compound; space group; system; functional; remark; result
Bi₂O₆Zn; P4₂/mnm, #136; -; r2SCAN; -; "shear modulus 60.0 GPa; Young's modulus 159 GPa; Poisson's ratio 0.32; crystal density 8.35 g cm⁻³; modulus of hydrostatic compression 144 GPa; universal elastic anisotropy (A_U) 2.0"
CsCl-type ZnZr; -; n-type carriers; r2SCAN + SOC; The undoped crystal's own electrons and holes change the coefficient by 10 μV/K or more up to 10²⁰ per cm³ at 300 K, up to 10²¹ at 600 K and up to 10²¹ at 900 K, and the second set's often at heavier doping and lower temperature too. Those values, of which some even have their sign reversed, hang on the overlap, and on giving electrons and holes the same relaxation time. HSE06 gives these bands no gap; "maximum power factor divided by relaxation time at 300 K 15 ×10¹⁰ W/(m K² s); maximum power factor divided by relaxation time at 600 K 26 ×10¹⁰ W/(m K² s); maximum power factor divided by relaxation time at 900 K 21 ×10¹⁰ W/(m K² s)"
Y segregated on the Ti site at the C49-TiSi₂(010)/Si(001) contact interface; -; 2D concentration of 0.84×10¹⁴ atoms per cm²; r2SCAN; "an idealized interface; this method failed its lab check"; n-SBH shift relative to the undoped interface 0.00 eV
IrK₂O₇Sm₂; R3̄c, #167; absolute temperature 600 K; r2SCAN; -; "median phonon mean free path for heat conduction 14 nm; median heat-carrier speed 2.3 km s⁻¹; thermal-conductivity-weighted median phonon lifetime 5.4 ps"
FeNi₆Pt₂; C2/m, #12; -; r2SCAN + SOC; -; "Pt orbital magnetic moment (spin quantization axis along [1 0 0.27]) 0.083 Bohr magnetons; Pt orbital magnetic moment (spin quantization axis along [0.08 0 1]) 0.060 Bohr magnetons"
CsF₃Pb; Ima2, #46; -; r2SCAN+rVV10; -; enthalpy of formation -2.71 eV per atom
Mo₂Ni₅Pt₂; C2/m, #12; -; r2SCAN; -; calculated energy band gap 0.00 eV
Cd₂STe; I4̄2d, #122; (110) surface, Cd-terminated, with TeS beneath; r2SCAN+rVV10; -; direction-averaged surface stress (tensile positive) 0.2 N/m
Ni₃Zr₂; Cmce, #64; -; r2SCAN; -; "closest Ni–Ni contact distance 2.34 angstrom; first-neighbor distance r(Zr–Ni) 2.63 angstrom"
AuEuMg₂; Cmcm, #63; -; HSE06; -; net magnetization 1.79 μB per atom
AgCuPt₂; R3m, #160; -; r2SCAN; -; "principal EFG component V_zz at the Cu site -2.90 ×10²¹ V/m²; electric field gradient asymmetry η at the copper nucleus 0.00; modulus of the copper nuclear quadrupole coupling e²Qq/h 15.4 MHz; highest nuclear quadrupole resonance frequency of copper 7.70 MHz; principal EFG component V_zz at the Ag site -4.49 ×10²¹ V/m²; electric field gradient asymmetry η at the silver nucleus 0.00"
Li₃Pu₃S₈Sn; R3̄m, #166; -; r2SCAN; -; DOS(E_F) 0.22 per eV per atom
Na(110) on TiO2-ended SrTiO3(001) (cubic perovskite structure); -; -; r2SCAN+rVV10 with HSE06 band edges; -; Schottky barrier height for electrons -0.16 eV
BiCuO₂; P2₁/m, #11; interstitial H (Hᵢ), at the chemical potential limit most favorable to the defect; r2SCAN+rVV10 with HSE06 band edges; -; "formation energy at the VBM for charge state +1 -0.30 eV; formation energy at the VBM for charge state 0 1.51 eV; formation energy at the VBM for charge state -1 2.85 eV"
BeSe₂Zn; Pna2₁, #33; (110) surface, BeSe-terminated, with BeSe beneath, from the bulk band edges; r2SCAN; -; valence band maximum below the vacuum level 6.09 eV
junction between InGaP (In fraction 0.75) and AlAsSb (Sb fraction 0.5), strained to InP (110); -; -; HSE06 + SOC; -; "band offset CBM(AlAs₀.₅Sb₀.₅) − CBM(In₀.₇₅Ga₀.₂₅P) 0.627 eV; band offset VBM(In₀.₇₅Ga₀.₂₅P) − VBM(AlAs₀.₅Sb₀.₅) -0.369 eV; calculated bandgap of In₀.₇₅Ga₀.₂₅P 1.26 eV; calculated bandgap of AlAs₀.₅Sb₀.₅ 1.52 eV"